DFT results

[r2SCAN+rVV10] BiIr2O7 (space group C2/c) (remark: the magnetic order is undecided): maximum on-site magnetic moment = 0.32 μB, magnetization = 0.00 T, magnitude of the spin polarization at the Fermi level = 0.00 %, energy change from FM to the most stable non-FM ordering = -3 meV per magnetic atom
[MACE-MPA-0 (machine-learned potential)] RbKNa₄H₆ (space group C2/m, No. 12): polycrystalline transverse sound velocity = 2.413 km s⁻¹, Debye temperature (elastic) = 304.8 K